Computed values

Compound & Symmetry & System & lab value & Functional & Remark & Result \\
\hline
PbSn2Si & I-42d & -2% [110] uniaxial strain & - & DFT-r2SCAN & - & lowest zone-center optical phonon frequency (negative if imaginary) 33.69 1/cm \\
CsAuCdTe2 & Cmme & - & - & SevenNet-0 (machine-learned potential) & - & lowest zone-center optical phonon frequency (negative if imaginary) 12.34 1/cm \\
VNbO5 & Pmn2_1 & (001) in-plane biaxial strain of +1.6% & - & DFT-r2SCAN & - & lowest zone-center optical phonon frequency (negative if imaginary) -34.55 1/cm; direction-averaged optical dielectric constant 4.915; long-wavelength refractive index n_∞ averaged over polarisation directions 2.217 \\
PbFe & P6/mmm & - & - & HISS & - & lowest zone-center optical phonon frequency (negative if imaginary) 41.35 1/cm \\
GaBrI2 & P-1 & P = 2 GPa & - & rVV10 & - & lowest zone-center optical phonon frequency (negative if imaginary) 34.07 1/cm \\
HfBaN2 & I-42d & - & - & SevenNet-0+D3(BJ) (machine-learned potential) & - & lowest zone-center optical phonon frequency (negative if imaginary) 79.02 1/cm \\
rhombohedral GaLaO3 & - & -3% [0001] uniaxial strain & - & DFT-r2SCAN & - & lowest zone-center optical phonon frequency (negative if imaginary) 83.26 1/cm; directionally averaged lattice thermal conductivity κ_L at room temperature 6.005 W/(m K); in-plane (⊥ c) lattice thermal conductivity at room temperature 5.639 W/(m K); c-axis lattice thermal conductivity at room temperature 6.736 W/(m K); κ_l,avg (300 K, no isotope scattering) 6.016 W/(m K) \\
Pd5Hf & Cmmm & in the unit cell of VPd5 & - & DFT-PBEsol & - & lowest zone-center optical phonon frequency (negative if imaginary) 132.6 1/cm \\
ScGd3O & Pm-3m & (001) in-plane biaxial strain of +2.4% & - & DFT-r2SCAN & not the ground state & lowest zone-center optical phonon frequency (negative if imaginary) 81.40 1/cm \\
GaAl2AsBi2 & P3m1 & - & - & DFT-r2SCAN & - & lowest zone-center optical phonon frequency (negative if imaginary) 24.49 1/cm; directionally averaged lattice thermal conductivity κ_L at room temperature 8.551 W/(m K); in-plane (⊥ c) lattice thermal conductivity at room temperature 10.23 W/(m K); κ_l,avg (300 K, no isotope scattering) 8.577 W/(m K) \\
Se2S & C2 & - & - & r2SCAN+D3(BJ) & doubtful: it relaxed to a cell whose proportions differ from the given one's by over 8% & lowest zone-center optical phonon frequency (negative if imaginary) 109.9 1/cm \\
AgYO2 & P6_3/mmc & - & - & DFT-r2SCAN & - & lowest zone-center optical phonon frequency (negative if imaginary) 28.95 1/cm; direction-averaged optical dielectric constant 4.600; long-wavelength refractive index n_∞ averaged over polarisation directions 2.145; signed birefringence (n_ε − n_ω) -0.058 \\
In4GaAs3P2 & R3m & P = 2 GPa & - & DFT-PBEsol & - & lowest zone-center optical phonon frequency (negative if imaginary) 31.47 1/cm \\
AlSiCN & P3m1 & (0001) in-plane biaxial strain of +2.4% & - & DFT (LDA) & - & lowest zone-center optical phonon frequency (negative if imaginary) 250.5 1/cm; direction-averaged optical dielectric constant 5.796; long-wavelength refractive index n_∞ averaged over polarisation directions 2.408; signed birefringence (n_ε − n_ω) -0.022 \\
In3Hg3As2PSe3 & Cm & (010) in-plane biaxial strain of +1.5% & - & DFT-r2SCAN & - & lowest zone-center optical phonon frequency (negative if imaginary) 27.85 1/cm \\
wurtzite GaP & - & P = 0.5 GPa & GaP (cubic, F-43m) at ambient pressure: electronic permittivity = 9.1; GaP (zinc blende, F-43m) at ambient pressure: refractive index = 3.452 (at 545 nm) & DFT-r2SCAN & - & lowest zone-center optical phonon frequency (negative if imaginary) 81.36 1/cm; direction-averaged optical dielectric constant 9.166; long-wavelength refractive index n_∞ averaged over polarisation directions 3.028 \\